First-principles data

With r2SCAN meta-GGA, we obtain for tetragonal SrCuGe3 (I4mm) a cell volume V (10 atoms) of 199.6 Å³.
With r2SCANh, we obtain for monoclinic LiCu7Ga8O16 (C2/m) a unit cell volume of 691.8 Å³, a number of atoms in the cell of 64 and a volume per atom of 10.81 Å³.